Simulation summary

According to r²SCAN, SrS3 in P-421m has a volume of the conventional unit cell (Z = 2) of 180.6 Å³. According to GGA-PBEsol, Pd4CuAgSn2 in P4/nmm has a unit cell volume of 251.6 Å³, a number of formula units Z of 2 and a volume per atom of 15.72 Å³. At the r²SCAN level, Cu5AlO4 in P-3m1 shows a volume of the unit cell (40 atoms) of 452.4 Å³. At the HSE level, Y2ZrP3 in I4/mmm shows a volume of the unit cell of 251.2 Å³ and a number of formula units Z of 2. At the GGA-PBEsol level, CoTi2Te4 in C2/m shows a conventional cell volume (14 atoms) of 297.2 Å³. At the PET-OMat-S (machine-learned potential) level, Al2GaP3 in Imm2 shows a volume of the conventional unit cell of 250.6 Å³ and a number of atoms in the cell of 12. According to HSE, Li2SiS3 in Cmc21 has a cell volume V of 467.8 Å³ and a number of atoms in the cell of 24. According to WC, Mo2Mn3Co in R-3m has a volume of the unit cell (hexagonal axes, Z = 3) of 214.5 Å³. According to SOGGA, Ti2N in R-3m has a cell volume V (hexagonal axes) of 109.2 Å³, a number of atoms in the cell of 9 and a volume per atom of 12.13 Å³. According to r²SCAN+rVV10, HfAs2Se2 in R-3m has a unit cell volume (hexagonal axes) of 384.3 Å³ and a number of formula units Z of 3. According to SevenNet-l3i5 (machine-learned potential), Sr2MgB2O6 in C2/m has a cell volume V of 257.9 Å³ and a number of atoms in the cell of 22. At the PBE+D3(BJ) level, SnBi2P2I2 in R3m shows a volume of the conventional unit cell (hexagonal axes, Z = 3) of 599.4 Å³. According to DFT-LDA, In2CuIrSn2 in R-3m has a conventional cell volume (hexagonal axes) of 374.6 Å³ and a number of atoms in the cell of 18. At the GFN1-xTB (tight binding) level, Nb2MoWSe8 in Pm (remark: doubtful: it relaxed to a cell whose proportions differ from the given one's by over 8%) shows a unit-cell volume of 219.8 Å³ and a number of formula units Z of 1. According to GGA-PBEsol, Cs2YbBr4 in I4/mmm has a unit cell volume of 548.7 Å³, a number of atoms in the cell of 14 and a volume per atom of 39.19 Å³. At the r²SCAN level, Cu in Fm-3m shows a conventional cell volume of 46.34 Å³ and a number of atoms in the cell of 4. At the r²SCAN level, Mn3ZrN3 in P63/mmc shows a unit cell volume of 165.1 Å³ and a number of formula units Z of 2. At the r²SCAN level, C4H10Cl2N6O4Zn in P21/c shows a volume of the conventional unit cell of 563.2 Å³ and a number of formula units Z of 2. At the r²SCAN level, Hf6CoBi2 in P-62m shows a volume of the unit cell of 191.1 Å³ and a number of formula units Z of 1. According to PET-MAD-S 1.6 (machine-learned potential), Sr2Pb2Bi2AsCl3 in Cm has a conventional cell volume of 638.7 Å³ and a number of formula units Z of 2. According to r²SCAN, TaGa in Pnma has a conventional cell volume of 129.9 Å³, a number of atoms in the cell of 8 and a volume per atom of 16.24 Å³. According to PBEsol0+SOC, TaNbSnO6 in C2 has a cell volume of 454.1 Å³ and a number of formula units Z of 4. At the GGA-PBEsol level, Zr4WC5 in R-3m shows a conventional cell volume (hexagonal axes) of 364.4 Å³, a number of atoms in the cell of 30 and a volume per atom of 12.15 Å³. At the r²SCAN level, InAl2Sb3 in Imm2 shows a unit-cell volume (12 atoms) of 374.5 Å³.